Calculated properties

r²SCAN gives tetragonal Sc2VPd9 (space group P4/mmm) a mean atomic volume of 15.3 Å³/atom.

r2SCAN+rVV10 gives orthorhombic TiPt3Au2 (space group Cmmm) a density of states N(E) averaged over approximately E_F ± 0.2 eV of 0.450 states/eV per atom.